Computed values

| compound | space group | system | theory | result |
|---|---|---|---|---|
| monoclinic ZrO₂(110)/tetragonal GeO₂(100) heterointerface | - | - | r²SCAN+rVV10 with HSE06 band edges | VBM of ZrO₂ relative to GeO₂ 0.775 eV; CBM of ZrO₂ relative to GeO₂ 2.23 eV |
| Sr-Au-Ga compound SrAu₂Ga₂ | I4/mmm | - | r²SCAN | plasma energy 5.85 eV; vF,rms 7.89 ×10⁵ m/s; ρλ 12.0 ×10⁻¹⁶ Ω m²; minimum plasma energy ħω_p 5.77 eV; ħω_p (max) 5.89 eV; resistivity × MFP along the best axis 11.2 ×10⁻¹⁶ Ω m² |
| titanium vanadium carbide TiV₂C₃ | P3̄m1 | - | GGA-PBEsol | ω_log 35.5 meV; London penetration depth λL in the clean limit 58 nm; intrinsic coherence length ξ0 33 nm; relative width of the superconducting gap distribution on the Fermi surface 41 %; electron–phonon coupling constant times mean square phonon energy 1386 meV² |
| Pna21 ZnSiN2(010) on Fd-3m Si(110) | - | - | r²SCAN+rVV10 with HSE06 band edges | VBM of ZnSiN₂ relative to Si -2.33 eV; CBM of ZnSiN₂ relative to Si 1.43 eV |
| Ba3Lu2O6 | I4/mmm | - | PET-MAD-S 1.6 (machine-learned potential) | V/N 18 A^3/atom |
| TiNbMn4 | R3m | - | r²SCAN | unsigned quadrupole coupling constant (QCC) of Nb 17.1 MHz; highest nuclear quadrupole resonance frequency of niobium 2.86 MHz |
| KMnCmWO6 | P21 | - | r²SCAN+U | number of 3p electrons per potassium atom in filled states 5.9; occupied K 3p band center relative to the valence band maximum -12.62 eV; number of 3d electrons per manganese atom in filled states 5.1; occupied Mn 3d band center relative to the valence band maximum -2.34 eV; Cm 6d orbital occupancy per atom 1.1; centre of the filled Cm 6d band with respect to the valence band maximum -3.89 eV |
| Pr₄Si₃S₁₂ | R3c | - | HSE06 | optical permittivity ε_opt 5.93; RI 2.44; birefringence 0.011; sub-bandgap reflectance 0.175; electronic polarizability 64.0 Å³ per formula unit |
| Mg₂GaPN₄(230) surface | Pmn2₁ | MgGa (out of Mg₄Ga₂P₂N₄) termination above N, N, Mg₃GaP₂N₄ (out of Mg₄Ga₂P₂N₄) and N, from the bulk band edges | r²SCAN | valence band maximum below the vacuum level 4.5 eV |
| magnesium titanium oxide Mg₂Ti₃O₈ | P31c | - | r²SCAN+rVV10 | modulus of elasticity in shear 68 GPa; Young's modulus 174 GPa |
| Cs-Cd compound CsCd₁₃ | Fm3̄c | - | r²SCAN | electronic density of states at the Fermi level N(EF) 0.21 per eV per atom |
| Cs₂TcBr₂Cl₄ | C2/m | - | r²SCAN+rVV10 | energy separation to the next valence band of the same spin 0.00 eV |
| Ti3Cu2Zn | P4/mmm | - | r²SCAN | bulk modulus B 130 GPa |
| CuAu-type In₀.₅Ga₀.₅As | - | Zn_{Ga}–Zn_{Ga} pair, an ordered alloy | HSE06 | total magnetic moment in charge state -2 0 μ_B |
| lithium lead tin chloride Li₂PbSnCl₈ | P1̄ | - | r²SCAN+rVV10 | electron band mass 3.70 m_e |
| Sc-Ru-Au compound Sc₂RuAu | P4/mmm | (100) surface plane, half a layer of RuAu termination above 2 Sc | r²SCAN | outward relaxation of surface Ru atoms relative to the slab center -0.42 Å; outward relaxation of surface Au atoms relative to the slab center -0.10 Å |